{"formula": "CsLaO2", "sg": "R-3m", "xc": "SG4", "reciprocal of the direction-averaged inverse hole effective mass [m0]": 1.079}
{"formula": "Cs2Se2O5", "sg": "P1", "xc": "GGA-PBEsol", "remark": "doubtful", "reciprocal of the direction-averaged inverse hole effective mass [m0]": 6.322}
{"formula": "GaIn3AlN5", "sg": "R3m", "xc": "GGA-PBEsol", "remark": "doubtful: the gap is so narrow that the bands may be inverted", "reciprocal of the direction-averaged inverse hole effective mass [m0]": 0.125}
{"formula": "Ga2BNP2", "sg": "Cm", "xc": "r²SCAN", "reciprocal of the direction-averaged inverse hole effective mass [m0]": 0.290}